## BaCu2Se2 (space group Pnma), Cu on Ba's site
HSE results
(-1/0) level relative to the valence band maximum: 0.03 eV
(-1/0) level's depth below the conduction band minimum: 1.66 eV
(-3/-1) level relative to the valence band maximum: 1.63 eV
(-3/-1) level's depth below the conduction band minimum: 0.06 eV

## V3B2 (space group P4/mbm), at 600 K
r²SCAN results
cubic anharmonicity of the forces at classical thermal amplitudes as a percentage of the harmonic term: 14
Γ_4ph as a percentage of Γ_total for heat-carrying phonons: 3
Wigner coherence term as a percentage of total κ_L: 0.00